DFT results

[DFT (r2SCAN)] gamma-MgH2 [Pbcn], temperature: 300: highest principal lattice thermal conductivity (LTC) at 300 K from an r2SCAN phonon BTE calculation = 23.48 W/(m·K), directionally averaged lattice thermal conductivity κl at 300 K for a monoisotopic composition (Peierls–Boltzmann equation, r2SCAN) = 23.01 W/(m·K), fractional four-phonon contribution to the inverse lifetime of heat-carrying phonons at 300 K from Boltzmann transport theory at the r2SCAN level = 4 %, Λ at κ_cum/κL = 0.5 (r2SCAN phonon BTE, 300 K) = 39.2 nm, lattice thermal conductivity κa at 300 K from r2SCAN BTE calculations = 20.26 W/(m·K), κL along b at 300 K (r2SCAN, phonon BTE) = 18.00 W/(m·K)
[DFT (r2SCAN)] Pd2InSb [Fm-3m, No. 225]: net magnetic moment μ = 0.00 μB per atom